Simulation summary

At the r2SCAN meta-GGA level, a MoSi(11-22) slab (space group P-6m2) shows a work function Φ of 4.26 eV.
According to r2SCAN+rVV10, BiIn2Se4 (space group I4/m) has a stiffness coefficient c16 of -6.4 GPa.
At the MACE-MPA-0 (machine-learned potential) level, AgSr2As (space group R-3m) shows a G_VRH of 10.37 GPa, an E_VRH of 27.60 GPa, a stiffness matrix element C11 of 47.77 GPa, a stiffness matrix element C12 of 16.31 GPa, a stiffness matrix element C13 of 21.36 GPa and a stiffness matrix element C33 of 33.56 GPa.
At the r2SCAN meta-GGA level, CuAlCr4Se8 (space group F-43m) (at 600 K) shows a phonon frequency at which cumulative κ_lat reaches 50% of the total of 44 cm-1 and a phonon frequency at which cumulative κ_lat reaches 90% of the total of 88 cm-1.
According to an optimally tuned hybrid with spin-orbit coupling, TiBa3O5 (space group I4/mcm) has a calculated energy gap of 4.84 eV.
At the r2SCAN+rVV10 level, melt-quenched amorphous silicon yttrium oxynitride (Si0.69Y0.31O0.738N0.738) (remark: a learned potential made the glass) shows an electronic contribution to the dielectric constant of 3.73 and a relative permittivity εr (static) of 11.4.
At the r2SCAN meta-GGA level, Tc2Mo2SrO8 (space group P1) (no spin) shows a ρ_calc of 5.69 g/cm³ and an atomization energy per atom of 5.80 eV per atom.
According to r2SCAN meta-GGA, SnFe3Sc2 (space group P6_3/mmc) has a mean Bader charge on scandium atoms of 1.46 e, a mean Bader charge on iron atoms of -0.62 e and a mean Bader charge on tin atoms of -1.04 e.
At the r2SCAN+rVV10 shifted to the HSE06 gap level, NpPt3Rb2S6 (space group Fmmm) shows a calculated energy difference ΔE (absorption onset minus band gap) of 0.09 eV, an optical absorption edge at 10 μm⁻¹ (direct transitions only) of 2.43 eV, a linear absorption coefficient (direct transitions, 589 nm) of 0.18 per μm and an ideal PCE at 0.5 μm absorber thickness (direct transitions only) of 19.0 %.
At the r2SCAN with spin-orbit coupling level, W2Te2SeS (space group P2_1/c) shows an energy gap from the r2SCAN meta-GGA with spin-orbit interaction of 0.85 eV.
According to r2SCAN meta-GGA, SbO2 (space group Pna21) has a calculated band gap of the nonpolar reference structure of 2.63 eV.
At the SCAN level, NbTiSrBaO6 (space group F-43m) (on the lattice of BaSrZrNbO6) shows a density of electronic states g(E) within roughly 0.2 eV on either side of the Fermi level of 0.247 states/eV per atom.
According to DFT-LDA, a neutral In vacancy in YInSe3 (space group P3m1) (35-atom cell) (remark: doubtful) has a total spin moment per cell of 0.229 μ_B and a maximum spin magnetic moment on a single atom of 0.058 μ_B.
At the r2SCAN with HSE06 band edges level, the C_{As} defect in BiIr2Ti2As (space group Pm) (site 1a at 0.99 0 0.51) (remark: further charges may be stable) shows a number of unpaired electrons in the 0 charge state of 1 and a number of unpaired electrons in the -1 charge state of 0.00.
According to DD-r2SCANH, TiGeO4 (space group Cm) has a calculated lowest direct band-gap energy E_dir of 5.105 eV.
According to HSE06 hybrid DFT, a Vac_{Si}-Zr_{Si} pair in alpha-quartz SiO2 (space group P3_221) (remark: Zr_Si–v_Si(-2) can rearrange into a lower defect; Zr_Si–v_Si(-2) may not be converged; Zr_Si–v_Si can rearrange into a lower defect; the host may rearrange around v_Si(-2)) has an E_bind for Zr_{Si} (q = 0) + Vac_{Si} (q = -2) → (Zr_{Si}-Vac_{Si}) (q = -2) (positive means attraction) of 2.54 eV.
At the r2SCAN+rVV10 level, melt-quenched amorphous La0.53Ta0.27Al0.15Hf0.05Ox (remark: a learned potential made the glass) shows a minimum thermal conductivity κ_min at room temperature from the Cahill model of 0.76 W m⁻¹ K⁻¹, a high-temperature amorphous limit of thermal conductivity (Cahill–Pohl) of 0.82 W m⁻¹ K⁻¹, a longitudinal sound velocity vl of 4.39 km/s and a transverse elastic wave velocity of 2.24 km/s.
At the r2SCAN meta-GGA level, a VBaS3(110) slab (space group Cmc2_1) shows a surface ionization potential of 3.92 eV.
At the r2SCAN meta-GGA level, CuSeO4 (space group P2_1/m) shows a magnetic moment per atom of 0.00 Bohr magnetons per atom.
At the r2SCAN+U and HSE06 level, Al2Fe3Si3O12 (space group Cc) (remark: signs depend on the cell's orientation) shows a piezoelectric stress constant (e11) of 0.12 C m⁻², a piezoelectric stress constant (e12) of -0.01 C m⁻², a piezoelectric stress constant (e13) of 0.10 C m⁻², a piezoelectric stress constant (e15) of 0.12 C m⁻², a piezoelectric stress constant (e24) of 0.00 C m⁻² and a piezoelectric stress constant (e26) of 0.02 C m⁻².
At the r2SCAN+rVV10 shifted to the HSE06 gap level, C5H4MnN2O5 (space group P2_1) shows a long-wavelength refractive index of 1.73, an ε∞ of 2.99, a refractive index at 589 nm of 1.77, a long-wavelength refractive-index anisotropy of 0.286, a birefringence Δn at 589 nm of 0.316 and an Abbe number (νd) of 22.
According to HSE06 hybrid DFT, Bi2Ti4Sb5As (space group Amm2) (+2.4% biaxial strain in the (010) plane) has an atomic volume of 22.0 A^3/atom.
At the a dielectric-dependent hybrid with spin–orbit coupling level, the β-Al0.25In0.25Ga1.5O3/β-Al0.75In0.5Ga0.75O3 heterojunction on a (−201) β-Ga2O3 substrate shows an Ec(β-Al0.75In0.5Ga0.75O3) - Ec(β-Al0.25In0.25Ga1.5O3) of 0.082 eV, a calculated energy gap of β-Al0.25In0.25Ga1.5O3 of 5.051 eV and a calculated energy gap of β-Al0.75In0.5Ga0.75O3 of 4.969 eV.
According to r2SCAN meta-GGA, KN5 (space group Pnma) has a stiffness coefficient c44 of 5.5 GPa, a stiffness coefficient c55 of 8.0 GPa and a stiffness coefficient c66 of 6.9 GPa.